First-principles data

Crystal	Space group	Theory	Result
ZrWSn2Se8	C2/m	hybrid DFT (HSE06)	cell volume V (24 atoms) 640.1 Å³; volume per atom 26.67 Å³
N3S3Cl3	P21/m	r²SCAN+rVV10	unit-cell volume (18 atoms) 362.7 Å³
ScCuSb	P63mc	DFT (PBE)	unit cell volume (Z = 2) 115.4 Å³
LaSbS2Br2	P21/c	DFT (PBEsol)	unit-cell volume (48 atoms) 1309 Å³